K5AuO2Se (space group No. 123)
functional: r2SCAN+rVV10
ab-plane effective electron mass: 0.76 m₀
electron m* (∥ c): 2.1 m₀

V2O4(OH) (space group No. 12)
functional: r2SCAN+U
electron effective mass me* along the b direction: 0.55 m₀
electron effective mass me* at 3° from a: 6.0 m₀
conduction-band effective mass at 3° from the normal to the (001) plane: 23 m₀

calcium magnesium vanadium fluoride CaMg2VF8 (space group No. 65)
functional: r2SCAN+U
electron m* (∥ c): 0.55 m₀
effective electron mass in the a direction: 0.56 m₀
electron effective mass me* along the b direction: 0.57 m₀

vanadium selenide V2Se9 (space group No. 15)
functional: r2SCAN+rVV10
electron effective mass along a direction 7° from [001]: 0.65 m₀
electron effective mass me* along the b direction: 5.0 m₀
conduction-band effective mass 7° off the bc-plane normal: 7.2 m₀

thallium lead indium bromide TlPb2InBr6 (space group No. 146)
functional: r2SCAN+rVV10
ab-plane effective electron mass: 0.91 m₀
electron m* (∥ c): 2.7 m₀

Na4UPu3Se8 (space group R-3m)
functional: r2SCAN+rVV10
ab-plane effective electron mass: 3.8 m₀
electron m* (∥ c): 29 m₀

rubidium lithium zirconium oxide Rb2Li2ZrO4 (space group No. 12)
functional: r²SCAN
electron effective mass me* along the b direction: 0.55 m₀
electron m* (∥ c): 0.91 m₀
effective mass of electrons normal to the (100) plane: 9.2 m₀

CsTlCaCl6 (space group P312)
functional: r2SCAN+rVV10
ab-plane effective electron mass: 1.5 m₀
electron m* (∥ c): 1.6 m₀

praseodymium actinium sulfide PrAcS3 (space group No. 62)
functional: r2SCAN+rVV10
electron effective mass me* along the b direction: 0.42 m₀
electron m* (∥ c): 0.46 m₀
effective electron mass in the a direction: 0.46 m₀

strontium cerium technetium nitride SrCeTcN4 (space group No. 11)
functional: r²SCAN
electron effective mass along a direction 2° from [001]: 1.2 m₀
electron effective mass me* along the b direction: 2.1 m₀
conduction-band effective mass 2° off the bc-plane normal: 5.2 m₀

CaSn(H2PO2)6 (space group No. 148)
functional: r2SCAN+rVV10
ab-plane effective electron mass: 6.2 m₀
electron m* (∥ c): 2.4 m₀

Li4CrAsO6 (space group No. 5)
functional: r2SCAN+U
conduction-band effective mass 6° off the bc-plane normal: 0.88 m₀
electron effective mass me* along the b direction: 1.2 m₀
electron effective mass along a direction 6° from [001]: 2.0 m₀